1. Ag2Sb2MnSe6 in C2, ordered C2 structure with 44% unlike-atom pairs: r2SCAN+rVV10 (remark: doubtful: it includes the strain energy of another functional's geometry) formation energy -0.33 eV/atom
2. Ba2Bi2O5 (barium bismuth oxide) in P2_1/c: r2SCAN+rVV10 formation energy -2.16 eV/atom
3. YCu3Al2 intermetallic in Cmmm: BEEF-vdW formation energy -0.41 eV/atom
4. Ta7Nb8C16Te in P-1, nonmagnetic calculation: r²SCAN formation energy -0.44 eV/atom
5. RbThS2F in P21/m: r2SCAN+rVV10 formation energy -2.61 eV/atom
6. Mg2Ag2Zn15 intermetallic in R-3m: r²SCAN formation energy -0.04 eV/atom
7. ZrTi5Pd6 in Cmmm: r²SCAN formation energy -0.54 eV/atom
8. AcTiO3 (actinium titanium oxide) in Pnma: r²SCAN formation energy -3.51 eV/atom
9. zinc-blende HgS: HSE06+D3 formation energy -0.24 eV/atom; vs measured: formation enthalpy = -53.6 kJ/mol (black, cubic)
10. ZnRuAs (zinc ruthenium arsenide) in P4/nmm: LDA formation energy -0.20 eV/atom
11. ZrZnPbAl in Pmmm: r²SCAN formation energy -0.16 eV/atom
12. Hf4C3 (hafnium carbide) in Pm-3m: r²SCAN formation energy -0.85 eV/atom